Computed values

1. cadmium selenide (#225), -1.2% (110) biaxial strain: DFT-PBEsol lowest zone-center optical phonon frequency (negative if imaginary) 96.96 cm^-1
2. Ba2Mg3In5 (P-4m2): DFT-r2SCAN heat of formation -0.46 eV per atom
3. Mo₂Hf₅ (#139), cell parameters taken from Ti₅Mo₂: DFT-HSE06 mean density of states in a window of roughly ±0.2 eV centred on E_F 0.841 states/eV per atom
4. arsenopyrite-type FeSbS, temperature: 600 K: DFT-r2SCAN median mean free path (MFP) of heat-conducting phonons 52 nm, median heat-carrier speed 3.4 km s⁻¹, median phonon scattering time for heat-carrying modes 14 ps